Calculated properties

Task: estimate the PET-OMat-S (machine-learned potential) result for PbHg6Te7 (space group R3m).
Answer: unit cell volume (hexagonal axes, 42 atoms) 1619 Å³ and volume per atom 38.55 Å³

Task: estimate the r2SCANh result for CuSi2P3 (space group Cm).
Answer: volume of the unit cell (12 atoms) 213.8 Å³

Q: What does PET-OMAD-S (machine-learned potential) give for CaAg4ZnGa2 (space group R-3m)?
A: The conventional cell volume (hexagonal axes, Z = 3) is 440.0 Å³.

Task: estimate the GFN1-xTB (tight binding) result for In5GaN6 (space group P3m1).
Answer: cell volume V (Z = 1) 198.6 Å³ and volume per atom 16.55 Å³

Q: What does DFT (r2SCAN) give for Sc3Ni2Ga (space group P4/mmm)?
A: The cell volume is 99.71 Å³ and the number of atoms in the cell is 6.

Q: What does MACE-MPA-0 (machine-learned potential) give for YNiSiN (space group P4/nmm)?
A: The unit cell volume is 110.1 Å³ and the number of atoms in the cell is 8.

Task: estimate the DFT (PBEsol) result for Ba2Nb2O7 (space group C2/m).
Answer: unit cell volume 439.2 Å³ and number of atoms in the cell 22

Task: estimate the DFT (LDA) result for Si2N2O (space group Cmc21).
Answer: volume of the conventional unit cell (20 atoms) 237.1 Å³

Q: What does DFT (r2SCAN) give for Mg2Zn3TeS4 (space group R3m)?
A: The unit cell volume (hexagonal axes, 30 atoms) is 676.5 Å³.

Q: What does DFT (r2SCAN) give for Ti2ZnSb3 (space group C2/m)?
A: The volume of the conventional unit cell (24 atoms) is 522.7 Å³.

Q: What does r2SCANh give for Ge15TeO32 (space group C2)?
A: The cell volume V is 895.7 Å³ and the number of atoms in the cell is 96.

Q: What does DFT (PBEsol) give for TaGa2Al (space group I-4m2)?
A: The unit cell volume (8 atoms) is 124.5 Å³.

Q: What does GFN1-xTB (tight binding) give for SnGe2Si7 (space group R3m)?
A: The unit cell volume (hexagonal axes) is 698.1 Å³ and the number of formula units Z is 3.

Task: estimate the hybrid DFT (HSE06) result for Mn2GeSe4 (space group Cmmm) (remark: not the ground state).
Answer: cell volume V (14 atoms) 313.6 Å³

Q: What does PET-OMat-S+D3(BJ) (machine-learned potential) give for TlSiS3 (space group P-31m)?
A: The volume of the unit cell (Z = 2) is 225.2 Å³ and the volume per atom is 22.52 Å³.

Q: What does r2SCANh give for Ca7Ag16MgSe16 (space group P-3m1)?
A: The volume of the unit cell is 916.4 Å³ and the number of atoms in the cell is 40.

Task: estimate the DFT (r2SCAN) result for NdPaO4 (space group R-3m).
Answer: volume of the unit cell (hexagonal axes) 247.7 Å³ and number of formula units Z 3

Task: estimate the rVV10 result for SrBi2O6 (space group P-31m).
Answer: volume of the conventional unit cell (Z = 1) 148.9 Å³

Q: What does DFT (r2SCAN) give for CsKTeSe2 (space group Cmc21)?
A: The cell volume (Z = 4) is 732.8 Å³.

Q: What does hybrid DFT (HSE06) give for Sc3Hf2ZrRu3Ir3 (space group Imm2)?
A: The unit-cell volume is 402.0 Å³ and the number of atoms in the cell is 24.

Q: What does r2SCAN+D4 give for LiI3 (space group P42/m)?
A: The cell volume V (Z = 2) is 347.2 Å³.

Task: estimate the DFT (r2SCAN) result for Pb6SiO8 (space group F-43m).
Answer: cell volume 1206 Å³ and number of atoms in the cell 60

Q: What does PET-OMat-S (machine-learned potential) give for Ta3MoSi2 (space group Fmm2)?
A: The unit cell volume (Z = 4) is 380.4 Å³.

Q: What does PET-MAD-S 1.6 (machine-learned potential) give for Zn2PI (space group R3m)?
A: The unit cell volume (hexagonal axes) is 309.0 Å³ and the number of formula units Z is 3.